Calculated properties

tetragonal AuGe2ScSe4 (space group I4/mmm)
functional: HSE06
calculated band gap: 0.00 eV

monoclinic Mg2N3V (space group Cc)
functional: DD-r2SCANH
calculated band gap: 2.87 eV

KYO2 (space group R-3m)
functional: PBE0
calculated band gap: 6.38 eV

B3 zinc(II) oxide, +1.2% [110] uniaxial strain
functional: PBE
calculated band gap: 0.58 eV
experiment: unstrained ZnO (zinc blende, F-43m): band gap 3.27 eV